DFT results

With r2SCAN, we obtain for AgNiCa3 (P21/m) a nearest neighbours (Ni–Ni) of 2.30 Å, a nearest neighbours (Ca–Ni) of 2.86 Å and a nearest neighbours (Ca–Ag) of 3.09 Å.
With r2SCAN, we obtain for the (10-10) surface of Ba3YIr2O9 (P63/mmc) (ending in 2 Ba (out of Ba2Ir2) over 2 O, 2 O, 2 Ir (out of Ba2Ir2) and 4 O) an outer atoms move out from slab middle (Ba) of -0.25 Å.
Calculations on Nb8Ca4Sr2BaKO24 (Pmmm) with r2SCAN yield a least plasma energy over polarisations of 4.24 eV, a ratio of the second-greatest to the greatest of the three principal plasma energies of 0.96, a share of sunlight that a flat surface absorbs of 42 %, a transmittance of daylight through a film 10 nm thick of 97 %, a plasmonic quality −ε1/ε2 at 633 nm of 1.87 and a reflectance at 633 nm of 60 %.
With HSEsol, we obtain for Ir-site Rh (site 1 of 2) in Co3Ir3WNb (Amm2) (site fraction 1/12) a density of states within about 0.4 eV of the Fermi level of 0.288 states/eV per atom, a spin polarisation near the Fermi level of 4.85 %, a net spin moment of the cell of 12.93 μB and a largest spin moment on one atom of 1.784 μB.